Calculated properties

At the r2SCAN+rVV10 level, tetragonal Al2Se2S (space group No. 109) (600 K) shows a lattice thermal conductivity of 1.9 W/(m K), an isotopically pure lattice thermal conductivity of 1.9 W/(m K), a lattice thermal conductivity in 100 nm grains of 1.3 W/(m K), a lattice thermal diffusivity of 1.3 mm²/s, an isochoric heat capacity of 1.49 MJ/(m³ K) and a heat capacity weighted anharmonic linewidth percent of frequency of 4.4.

According to r2SCAN+U, monoclinic manganese(III) arsenate (space group No. 14) (300 K) has a lattice thermal conductivity of 3.4 W/(m K), an isotopically pure lattice thermal conductivity of 3.4 W/(m K), a lattice thermal conductivity in 100 nm grains of 2.7 W/(m K), a lattice thermal diffusivity of 1.4 mm²/s, an isochoric heat capacity of 2.46 MJ/(m³ K) and a heat capacity weighted anharmonic linewidth percent of frequency of 2.9.

At the r2SCAN level, trigonal erbium oxyselenide (space group No. 164) (300 K) shows a lattice thermal conductivity (a) of 18 W/(m K), a lattice thermal conductivity (b) of 18 W/(m K) and a lattice thermal conductivity (c) of 11 W/(m K).

At the r2SCAN level, orthorhombic magnesium germanium nitride (space group No. 33) (300 K) shows a lattice thermal conductivity (a) of 63 W/(m K), a lattice thermal conductivity (b) of 66 W/(m K) and a lattice thermal conductivity (c) of 68 W/(m K).

According to r2SCAN, trigonal Ga4Al2O9 (space group No. 165) (300 K) has a lattice thermal conductivity (a) of 11 W/(m K), a lattice thermal conductivity (b) of 11 W/(m K) and a lattice thermal conductivity (c) of 15 W/(m K).

According to r2SCAN+rVV10, Sr2BiAlSe5 (space group Cmc21) (at 300 K) has a lattice thermal conductivity (a) of 2.2 W/(m K), a lattice thermal conductivity (b) of 0.80 W/(m K) and a lattice thermal conductivity (c) of 0.92 W/(m K).

At the r2SCAN level, orthorhombic CaZn2Ti2O7 (space group No. 44) (300 K) shows a lattice thermal conductivity of 5.6 W/(m K), an isotopically pure lattice thermal conductivity of 5.6 W/(m K), a lattice thermal conductivity in 100 nm grains of 4.3 W/(m K), a lattice thermal diffusivity of 2.1 mm²/s, an isochoric heat capacity of 2.71 MJ/(m³ K) and a heat capacity weighted anharmonic linewidth percent of frequency of 2.6.

According to r2SCAN, hexagonal ZnMoN2 (space group No. 186) (300 K) has a lattice thermal conductivity (a) of 24 W/(m K), a lattice thermal conductivity (b) of 24 W/(m K) and a lattice thermal conductivity (c) of 14 W/(m K).

At the r2SCAN level, Ca2SiB2O7 (space group P-421m) (at 600 K) shows a lattice thermal conductivity (a) of 5.6 W/(m K), a lattice thermal conductivity (b) of 5.6 W/(m K) and a lattice thermal conductivity (c) of 4.1 W/(m K).

At the r2SCAN level, rhombohedral LaBiO3 (space group No. 148) (300 K) shows a lattice thermal conductivity of 2.2 W/(m K), an isotopically pure lattice thermal conductivity of 2.2 W/(m K), a lattice thermal conductivity in 100 nm grains of 1.8 W/(m K), a lattice thermal diffusivity of 1.0 mm²/s, an isochoric heat capacity of 2.08 MJ/(m³ K) and a heat capacity weighted anharmonic linewidth percent of frequency of 5.9.

At the r2SCAN level, La3NiGaS7 (space group P63) (at 600 K) shows a lattice thermal conductivity (a) of 0.85 W/(m K), a lattice thermal conductivity (b) of 0.85 W/(m K) and a lattice thermal conductivity (c) of 1.3 W/(m K).

At the r2SCAN level, orthorhombic CaPdP2O7 (space group No. 74) (300 K) shows a lattice thermal conductivity of 3.7 W/(m K), an isotopically pure lattice thermal conductivity of 3.8 W/(m K), a lattice thermal conductivity in 100 nm grains of 2.9 W/(m K), a lattice thermal diffusivity of 1.7 mm²/s, an isochoric heat capacity of 2.18 MJ/(m³ K) and a heat capacity weighted anharmonic linewidth percent of frequency of 1.7.

According to r2SCAN, hexagonal Sm3NiGaS7 (space group No. 173) (600 K) has a lattice thermal conductivity of 0.94 W/(m K), an isotopically pure lattice thermal conductivity of 0.96 W/(m K), a lattice thermal conductivity in 100 nm grains of 0.80 W/(m K), a lattice thermal diffusivity of 0.49 mm²/s, an isochoric heat capacity of 1.91 MJ/(m³ K) and a heat capacity weighted anharmonic linewidth percent of frequency of 4.6.

According to r2SCAN, monoclinic Zn2Ge3O8 (space group No. 12) (300 K) has a lattice thermal conductivity of 11 W/(m K), an isotopically pure lattice thermal conductivity of 11 W/(m K), a lattice thermal conductivity in 100 nm grains of 6.2 W/(m K), a lattice thermal diffusivity of 3.7 mm²/s, an isochoric heat capacity of 2.90 MJ/(m³ K) and a heat capacity weighted anharmonic linewidth percent of frequency of 2.0.

At the r2SCAN+rVV10 level, CdI2-type silicon disulfide (600 K) shows a lattice thermal conductivity (a) of 16 W/(m K), a lattice thermal conductivity (b) of 16 W/(m K) and a lattice thermal conductivity (c) of 1.5 W/(m K).

At the r2SCAN level, monoclinic Ca4SiN4 (space group No. 14) (300 K) shows a lattice thermal conductivity (a) of 4.2 W/(m K), a lattice thermal conductivity (b) of 3.2 W/(m K) and a lattice thermal conductivity (c) of 2.9 W/(m K).